First-principles data

formula & symmetry & system & functional & Seebeck coefficient at 900 K and a carrier concentration of 1e+18 cm⁻³ [uV/K] & Seebeck coefficient at 900 K and a carrier concentration of 1e+19 cm⁻³ [uV/K] & Seebeck coefficient at 900 K and a carrier concentration of 1e+20 cm⁻³ [uV/K] \\
\hline
Al(SO4)F & C2/c, No. 15 & conduction electrons & r²SCAN+SOC & -556 & -359 & -174 \\